1. monoclinic PrB₃O₆ (praseodymium metaborate) (C2/c), temp. 600 K: r2SCAN meta-GGA median speed of heat-carrying phonons along the highest-κ direction 3.2 km/s, median heat-carrier lifetime in the most thermally conductive direction 0.60 ps
2. triclinic AgS₂O₇ (silver(II) pyrosulfate) (P1̄), temp. 300 K: r2SCAN meta-GGA median group velocity of heat-carrying phonons along the direction of lowest thermal conductivity 1.2 km/s
3. hexagonal AuCN (gold monocyanide) (P6mm), temp. 300 K: r2SCAN+rVV10 median speed of heat-carrying phonons along the highest-κ direction 6.9 km/s, median heat-carrier lifetime in the most thermally conductive direction 3.3 ps
4. tetragonal Eu₄Na₅Si₄O₁₆F (I4̄), temp. 300 K: r2SCAN meta-GGA κ-weighted median phonon speed 2.5 km/s